NiO2Rb2 [I4/mmm] | r2SCAN+U | vibrational contribution to the entropy at 50 K 29.5 J/(mol K) | vibrational contribution to the entropy at 100 K 76.0 J/(mol K) | vibrational contribution to the entropy at 200 K 140.5 J/(mol K) | vibrational contribution to the entropy at 298 K 183.0 J/(mol K) | vibrational contribution to the entropy at 600 K 264.0 J/(mol K) | vibrational contribution to the entropy at 1000 K 326.0 J/(mol K)
LaMg6Si2 [P4/mmm] | r2SCAN | distance to the convex hull 16 meV/atom | cohesive energy of the solid 2.89 eV/atom | DOS at the Fermi level 0.27 per eV per atom | Sommerfeld parameter γ from the bare DOS at EF 5.67 mJ/(mol K²) | ρ_calc 2.86 g cm⁻³